Computed values

Q: What does r2SCAN+rVV10 give for rhombohedral Sb₂Se₂Te (R-3m)?
A: The unit cell volume (hexagonal axes) is 433.7 Å³ and the number of formula units Z is 3.